r²SCAN+rVV10 run on Si-O-N glass (N/(N+O) = 0.26) (remark: a learned potential made the glass; the cells have voids) finished: isochoric specific heat capacity from harmonic phonons at 500 K = 0.965 J g⁻¹ K⁻¹, isochoric specific heat capacity from harmonic phonons at 600 K = 1.03 J g⁻¹ K⁻¹
r²SCAN+rVV10 run on Ge–Sb–Te glass (22 at.% Ge, 43 at.% Sb and 35 at.% Te) (remark: a learned potential made the glass) finished: isochoric specific heat capacity from harmonic phonons at 500 K = 0.218 J g⁻¹ K⁻¹, isochoric specific heat capacity from harmonic phonons at 600 K = 0.219 J g⁻¹ K⁻¹
r2SCAN meta-GGA run on W–Cu–Fe glass (58 at.% W, 25 at.% Cu and 17 at.% Fe) (remark: a learned potential made the glass; some cells are partly ordered) finished: isochoric specific heat capacity from harmonic phonons at 500 K = 0.185 J g⁻¹ K⁻¹, isochoric specific heat capacity from harmonic phonons at 600 K = 0.186 J g⁻¹ K⁻¹
r2SCAN meta-GGA run on Fe–B–P glass (56 at.% Fe, 35 at.% B and 9 at.% P) (remark: a learned potential made the glass) finished: isochoric specific heat capacity from harmonic phonons at 100 K = 0.235 J g⁻¹ K⁻¹, isochoric specific heat capacity from harmonic phonons at 150 K = 0.348 J g⁻¹ K⁻¹, isochoric specific heat capacity from harmonic phonons at 200 K = 0.427 J g⁻¹ K⁻¹, isochoric specific heat capacity from harmonic phonons at 250 K = 0.482 J g⁻¹ K⁻¹, isochoric specific heat capacity from harmonic phonons at room temperature = 0.522 J g⁻¹ K⁻¹, isochoric specific heat capacity from harmonic phonons at 400 K = 0.571 J g⁻¹ K⁻¹
r2SCAN meta-GGA run on amorphous Fe60Co20B14Si6 (remark: a learned potential made the glass) finished: isochoric specific heat capacity from harmonic phonons at 100 K = 0.236 J g⁻¹ K⁻¹, isochoric specific heat capacity from harmonic phonons at 150 K = 0.334 J g⁻¹ K⁻¹, isochoric specific heat capacity from harmonic phonons at 200 K = 0.391 J g⁻¹ K⁻¹, isochoric specific heat capacity from harmonic phonons at 250 K = 0.426 J g⁻¹ K⁻¹, isochoric specific heat capacity from harmonic phonons at room temperature = 0.449 J g⁻¹ K⁻¹, isochoric specific heat capacity from harmonic phonons at 400 K = 0.475 J g⁻¹ K⁻¹
r²SCAN+rVV10 run on niobium tantalum oxide glass (Nb0.53Ta0.47O2.5) (remark: a learned potential made the glass; the cells have voids) finished: isochoric specific heat capacity from harmonic phonons at 500 K = 0.440 J g⁻¹ K⁻¹, isochoric specific heat capacity from harmonic phonons at 600 K = 0.456 J g⁻¹ K⁻¹
r2SCAN meta-GGA run on Zr–W–Al glass (67 at.% Zr, 28 at.% W and 5 at.% Al) (remark: a learned potential made the glass; some cells are partly ordered) finished: isochoric specific heat capacity from harmonic phonons at 500 K = 0.215 J g⁻¹ K⁻¹, isochoric specific heat capacity from harmonic phonons at 600 K = 0.217 J g⁻¹ K⁻¹
r²SCAN+rVV10 run on SiMgAlOx glass (Si:Mg:Al = 56:32:12) (remark: a learned potential made the glass) finished: isochoric specific heat capacity from harmonic phonons at 500 K = 1.01 J g⁻¹ K⁻¹, isochoric specific heat capacity from harmonic phonons at 600 K = 1.07 J g⁻¹ K⁻¹
r²SCAN+rVV10 run on silicon magnesium oxide glass (Mg/(Si+Mg) = 0.06) (remark: a learned potential made the glass) finished: isochoric specific heat capacity from harmonic phonons at 500 K = 0.974 J g⁻¹ K⁻¹, isochoric specific heat capacity from harmonic phonons at 600 K = 1.04 J g⁻¹ K⁻¹
r²SCAN+rVV10 run on ZnSnGaOx glass (Zn:Sn:Ga = 56:24:20) (remark: a learned potential made the glass) finished: isochoric specific heat capacity from harmonic phonons at 500 K = 0.525 J g⁻¹ K⁻¹, isochoric specific heat capacity from harmonic phonons at 600 K = 0.540 J g⁻¹ K⁻¹
r²SCAN+rVV10 run on As–Te–Se glass (11 at.% As, 28 at.% Te and 61 at.% Se) (remark: a learned potential made the glass) finished: isochoric specific heat capacity from harmonic phonons at 100 K = 0.207 J g⁻¹ K⁻¹, isochoric specific heat capacity from harmonic phonons at 150 K = 0.236 J g⁻¹ K⁻¹, isochoric specific heat capacity from harmonic phonons at 200 K = 0.250 J g⁻¹ K⁻¹, isochoric specific heat capacity from harmonic phonons at 250 K = 0.257 J g⁻¹ K⁻¹, isochoric specific heat capacity from harmonic phonons at room temperature = 0.261 J g⁻¹ K⁻¹, isochoric specific heat capacity from harmonic phonons at 400 K = 0.265 J g⁻¹ K⁻¹
r²SCAN+rVV10 run on Si0.674N0.326:H glass (5 at.% H, 2.608 g/cm3) (remark: a learned potential made the glass) finished: isochoric specific heat capacity from harmonic phonons at 100 K = 0.229 J g⁻¹ K⁻¹, isochoric specific heat capacity from harmonic phonons at 150 K = 0.393 J g⁻¹ K⁻¹, isochoric specific heat capacity from harmonic phonons at 200 K = 0.530 J g⁻¹ K⁻¹, isochoric specific heat capacity from harmonic phonons at 250 K = 0.640 J g⁻¹ K⁻¹, isochoric specific heat capacity from harmonic phonons at room temperature = 0.726 J g⁻¹ K⁻¹, isochoric specific heat capacity from harmonic phonons at 400 K = 0.846 J g⁻¹ K⁻¹